{"compound": "potassium plutonium bromide K2PuBr5", "space_group": "Pnma", "method": "r2SCAN+U", "Br 4p-band center vs. VBM (occupied states) [eV]": -1.83}
{"compound": "Cs2PaBr2Cl4", "space_group": "C2/m", "method": "r2SCAN+rVV10", "Br 4p-band center vs. VBM (occupied states) [eV]": -3.46, "3p-projected electron count per Cl site in the occupied bands": 5.4, "Cl 3p-band center vs. VBM (occupied states) [eV]": -4.06}
{"compound": "CsLiPuS3", "space_group": "P21/m", "method": "r2SCAN+rVV10", "S 3p-band center vs. VBM (occupied states) [eV]": -1.80}
{"compound": "Rb4As2Se5", "space_group": "Cm", "method": "r2SCAN+rVV10", "Se 4p-band center vs. VBM (occupied states) [eV]": -1.44}
{"compound": "CsSnIBr2 perovskite", "space_group": "P4/mmm", "method": "r2SCAN+rVV10", "I 5p-band center vs. VBM (occupied states) [eV]": -3.51, "4p-projected electron count per Br site in the occupied bands": 5.5, "Br 4p-band center vs. VBM (occupied states) [eV]": -3.87}
{"compound": "CaYAsS", "space_group": "R3m", "method": "r²SCAN", "S 3p-band center vs. VBM (occupied states) [eV]": -3.38}
{"compound": "manganese neptunium chloride MnNpCl5", "space_group": "C2/c", "method": "r2SCAN+U", "Cl 3p-band center vs. VBM (occupied states) [eV]": -3.20}
{"compound": "K2Ge3Te5", "space_group": "C2/m", "method": "r2SCAN+rVV10", "Te 5s-band center vs. VBM (occupied states) [eV]": -10.89, "5p-projected electron count per Te site in the occupied bands": 4.4, "Te 5p-band center vs. VBM (occupied states) [eV]": -2.30}